Crystal; Symmetry; Case; Method; Electronic heat capacity coefficient γ [mJ/(mol K²)]
corundum V2O3; R-3c; +1% biaxial strain in the (11-20) plane; PBEsol+DMFT; 50.30
TaVIr2; P4/mmm; 1 + 1 superlattice; PBEsol+DMFT; 9.732
Sc4CoCu2Ga; R-3m, No. 166; (10-10) in-plane biaxial strain of -2.4%; PBEsol+DMFT; 11.008
BaNiO3; Pm-3m, No. 221; -; PBEsol+DMFT; 5.395
Ta2FeSi2; P4/mbm; -; PBEsol+DMFT; 2.055
Ni2AuSn4; R-3m, No. 166; (11-20) in-plane biaxial strain of +2.4%; PBEsol+DMFT; 7.560
ordered W0.5Mo0.5Pt2; P4/mmm, No. 123; uniaxial [001] strain of +2.4%, laterally clamped; PBEsol+DMFT; 4.575
ordered W0.5Mo0.5Pt; P4/mmm, No. 123; lattice fixed to that of WMoRh2; PBEsol+DMFT; 4.816
CoNiCu2 (11-20); R-3m, No. 166; film thickness 3.7 Å; PBEsol+DMFT; 97.76
ordered Ta0.25Nb0.75B; Cm, No. 8; -; PBEsol+DMFT; 1.294
RuAl2; P4/mmm, No. 123; -; PBEsol+DMFT; 2.706
RbMo3Se3; P6_3/m, No. 176; -; PBEsol+DMFT; 2.107
CoNi4 (110); I4/m, No. 87; film thickness 3.9 Å; PBEsol+DMFT; 144.75
MoPtGa; Cmmm; +2% uniaxial strain along [100]; PBEsol+DMFT; 4.854
Fe2Co2Al3Si; P4/mmm, No. 123; P4/mmm ordered phase, 17% dissimilar pairs; PBEsol+DMFT; 29.496
LaCoGe2Si; Fmm2, No. 42; -; PBEsol+DMFT; 4.730
Pt6Ni5Si; Cmmm, No. 65; -; PBEsol+DMFT; 85.15
Pt5Ni; -; (010) slab, around 12 angstroms thick, outermost platinum swapped out for copper; PBEsol+DMFT; 27.972
CoPdAs6 (100); C2/m, No. 12; film thickness 8.4 Å; PBEsol+DMFT; 4.928
Ti2Rh2Co2ZnAl; P-4m2; -; PBEsol+DMFT; 15.088
YPt2Ni3; P6/mmm, No. 191; -; PBEsol+DMFT; 30.132
VFeRhPt; Pmmm; at 6 GPa; PBEsol+DMFT; 17.836
Mg2ScCrO6; C2/m, No. 12; lattice fixed to that of Mg2ScMoO6; PBEsol+DMFT; 38.91
C8H5NiS5; P2_1, No. 4; under 1.5 GPa; PBEsol+DMFT; 15.83